First-principles data

We ran r²SCAN on Ca2Pt2Sn (space group C2/c) and found that its plasma frequency ωp is 3.48 eV, its square root of the mean-square Fermi velocity is 4.56 ×10⁵ m/s, its ρλ is 20.0 ×10⁻¹⁶ Ω m², its minimum plasma frequency is 2.62 eV, its largest principal plasma frequency is 4.73 eV and its resistivity scaling figure of merit ρλ for the best axis is 11.8 ×10⁻¹⁶ Ω m².
We ran r2SCAN+rVV10 with HSE06 band edges on C2/m MgMoO4(110) on P-4m2 Si3Ge(210) [diamond structure (310)] and found that its valence band offset (MgMoO4 relative to Si3Ge) is -3.67 eV and its conduction band offset (MgMoO4 relative to Si3Ge) is 0.62 eV.
When Ca4CuAgN2 (space group Amm2) is calculated with r²SCAN, the DOS at the Fermi level is 0.11 per eV per atom.
When Hg3H2As2O8 (space group C2/c) is calculated with r2SCAN+rVV10, the splitting of the top two valence bands is 0.31 eV.